Ni<sub>3</sub>Pd<sub>3</sub>Ge<sub>2</sub>Si (P-62m)
functional: LDA
conventional cell volume: 112.6 Å³
number of formula units Z: 1
volume per atom: 12.51 Å³

WTe2 (Pmn21)
functional: RPBE
remark: it relaxed far from the starting structure
cell volume (12 atoms): 433.3 Å³